DFT results

In2Sb2SeSTe4 (Cm) | r2SCAN+D4 | volume of the unit cell 606.9 Å³ | number of atoms in the cell 20